ordered Cd0.5Zn0.5S (space group P3m1) / PET-OMAD-S (machine-learned potential) / volume of the unit cell (4 atoms): 87.59 Å³
Al2AsSb (space group P3m1) / PBE+D3(BJ) / cell volume: 103.1 Å³ / number of formula units Z: 1
SrIr3Ga2 (space group P6/mmm) / GGA-PBEsol / unit cell volume: 104.6 Å³ / number of atoms in the cell: 6
inverse perovskite Ti3InN / vdW-DF3-opt1 / unit cell volume (Z = 1): 71.81 Å³
Ni12Si3As (space group Im-3m) / r²SCAN / unit cell volume: 338.6 Å³ / number of atoms in the cell: 32
WCoSi (space group F-43m) / LDA / volume of the conventional unit cell (12 atoms): 163.1 Å³ / volume per atom: 13.59 Å³
TiSiC2 (space group P3m1) / GGA-PBE / conventional cell volume (12 atoms): 141.7 Å³ / volume per atom: 11.81 Å³
Pt9Pb (space group I4/mmm) / r²SCAN / cell volume: 641.6 Å³ / number of atoms in the cell: 40 / volume per atom: 16.04 Å³
Tl2Ca3O6 (space group C2) / r²SCAN / unit cell volume (22 atoms): 328.5 Å³
Rb2LiFeF6 (space group Fm-3m) / r2SCAN+U / unit-cell volume (40 atoms): 551.6 Å³ / volume per atom: 13.79 Å³
HfCoGe (space group Pnma) / r²SCAN / unit cell volume: 181.0 Å³ / number of atoms in the cell: 12 / volume per atom: 15.08 Å³
Cs2NaSbF6 (space group Fm-3m) / rev-vdW-DF2 / unit-cell volume (Z = 4): 757.6 Å³
lanthanum disilicate (La2Si2O7) (space group C2/c) / HSE / volume of the conventional unit cell: 566.3 Å³ / number of atoms in the cell: 44 / volume per atom: 12.87 Å³
Pd4ZnAl3 (space group R-3m) / r²SCAN / unit cell volume (hexagonal axes, 24 atoms): 338.9 Å³
Te4O4Se3S (space group Cm) / MACE-MPA-0+D3(BJ) (machine-learned potential) / volume of the unit cell (24 atoms): 504.4 Å³ / volume per atom: 21.02 Å³
Dy2FeNi2B6 (space group Cmmm) / GGA-PBE / unit-cell volume (Z = 2): 232.1 Å³
copper molybdate (CuMoO4) (space group P2/c) / r2SCAN+U / cell volume V (Z = 2): 130.6 Å³ / volume per atom: 10.88 Å³
Ba2AtBrF2 (space group P4mm) / r2SCAN+rVV10 / cell volume V (6 atoms): 168.8 Å³ / volume per atom: 28.13 Å³
YScCu4Si4 (space group P4/mmm) / GGA-PBE / cell volume V: 153.4 Å³ / number of formula units Z: 1
Rb2GaBrF4 (space group P4/mmm) / r2SCAN+rVV10 / cell volume V (8 atoms): 152.5 Å³
CaPbSn2O6 (space group Amm2) / GGA-PBEsol / cell volume V: 263.0 Å³ / number of formula units Z: 2
BaCaSn2 (space group Amm2) / r²SCAN / unit cell volume: 284.6 Å³ / number of formula units Z: 2
xenon (Xe) (space group Im-3m) / HSE06+D3 / conventional cell volume: 145.0 Å³ / number of atoms in the cell: 2
ordered Mg0.5Cd0.5GeP2 (space group I-4) / MACE-MPA-0+D3(BJ) (machine-learned potential) / cell volume: 351.1 Å³ / number of atoms in the cell: 16 / volume per atom: 21.94 Å³